Calculated properties

According to r²SCAN, SnTi2Ca2SiO10 (space group C2, #5) (+0.75% isotropic strain within the (010) plane) has an E_strain of 0.854 meV atom⁻¹ and a direction-averaged in-plane stress σ_ip (positive for tension) of 1.461 GPa.
According to r²SCAN, Zr2CuNaF11 (space group P-1, #2) has an rms displacement of Na along the a axis at 298 K of 0.116 angstrom, a b-axis RMS displacement of Na at 298 K of 0.128 angstrom, a r.m.s. amplitude of thermal vibration of Na along the c-axis at T = 298 K of 0.191 angstrom, an rms displacement of Cu along the a axis at 298 K of 0.084 angstrom, a b-axis RMS displacement of Cu at 298 K of 0.099 angstrom and a r.m.s. amplitude of thermal vibration of Cu along the c-axis at T = 298 K of 0.085 angstrom.
According to r²SCAN+rVV10, TlS3Cl (space group P-1, #2) has an effective mass of electrons of 1.20 m_e.
At the r²SCAN+rVV10 level, CsAgDyCl5 (space group C2/c) shows an effective hole mass along a direction tilted 5° from the normal to the b–c plane of 1.7 m_e, a hole effective mass along the b axis of 2.6 m_e and an effective hole mass along a direction tilted 5° from the c axis of 4.1 m_e.
According to MACE-MPA-0+D3(BJ) (machine-learned potential), In4Se3S (space group R3m) has a wavenumber of the lowest-lying optical phonon at the Brillouin zone centre (negative if imaginary) of 17.29 1/cm.
At the r²SCAN+U+rVV10 level, Tl2HgMnBr6 (space group P-1) shows an absolute value of the spin moment μ_S at the Mn site (SOC included) of 4.49 μ_B.
At the r²SCAN+SOC level, a neutral vacant Ag site (VAg) (site 2 of 3) in Ag5IrSc6 (space group Immm, #71) (relative to the pure elements, supercell of 24 atoms) (remark: doubtful: it includes the strain energy of another functional's geometry) shows a ΔE_f of 1.09 eV.
At the r²SCAN+rVV10 level, Ag(111) on TaN-ended Ta2N(−12−11) (ε-Fe2N structure) shows an interface separation energy of 2.51 J/m², a work of adhesion (lesser of the work of separation and twice the metal surface energy) of 2.48 J/m², an equilibrium wetting angle θ_eq of 0 deg and a vertical distance across the interface of 2.36 angstrom.
At the r²SCAN level, Bi(SeO3)Br (space group P212121) shows a Br 4p orbital occupancy per atom of 5.4, an occupied Br 4p band center relative to the valence band maximum of -1.21 eV, an O 2p orbital occupancy per atom of 4.9 and an occupied O 2p band center relative to the valence band maximum of -2.64 eV.
At the r²SCAN+rVV10 level, amorphous 90.1TiO2–9.9Al2O3 (mol%) (remark: a learned potential made the glass) shows a mass density of 3.815 g cm⁻³, a Young's modulus of 131.914 GPa, a ⟨CN_cation⟩ of 5.456, an average bond distance of 1.919 angstrom and a formation energy of -3.277 eV atom⁻¹.
According to r²SCAN, Sn3ZnRu2Mg3 (space group P-62m, #189) has a R at λ = 450 nm of 49 %, a R at λ = 550 nm of 48 %, a R at λ = 633 nm of 48 % and a R at λ = 650 nm of 49 %.
At the r²SCAN level, NiV4B4 (space group C2/m, #12) shows a cell volume per atom of 9.1 Å³/atom.
According to r²SCAN+rVV10, BiRhTh (space group F-43m, #216) has a density of states effective mass for electrons of 0.67 m_e, a CB effective density of states at 300 K of 1.4e+19 cm^-3, an energy separation between the two lowest conduction bands of 0.45 eV, a hole effective mass m_p* of 0.34 m_e, a hole density-of-states effective mass of 1.0 m_e and a N_v at 300 K of 2.6e+19 cm^-3.
According to r²SCAN with HSE06 band edges, Mn on Ca's site in Ca2NF (space group Fd-3m) has a photoluminescence linewidth at 300 K for recombination of a conduction-band electron with the defect in charge state +2 of 0.52 eV.
According to r²SCAN+SOC, p-type carriers in stannite-type CdCu2GeTe4 (remark: The undoped crystal's own electrons and holes change the coefficient by 10 μV/K or more up to 10¹⁹ per cm³ at 300 K, up to 10²⁰ at 600 K and up to 10²⁰ at 900 K, and the second set's often at heavier doping and lower temperature too. Those values, of which some even have their sign reversed, hang on the gap, and on giving electrons and holes the same relaxation time. r2SCAN usually makes a gap too narrow. HSE06 gives these bands a gap of 0.48 eV) has a maximum power factor per unit relaxation time (PF/τ) at 300 K of 4.4 ×10¹⁰ W/(m K² s), a maximum power factor per unit relaxation time (PF/τ) at 600 K of 17 ×10¹⁰ W/(m K² s) and a maximum power factor per unit relaxation time (PF/τ) at 900 K of 35 ×10¹⁰ W/(m K² s).
According to r²SCAN, GaIrFeMn (space group F-43m, #216) has a Ga 4s orbital occupancy per atom of 1.2, an occupied Ga 4s band centre relative to E_F of -7.82 eV, a Ga 4p orbital occupancy per atom of 2.6 and an occupied Ga 4p band centre relative to E_F of -4.21 eV.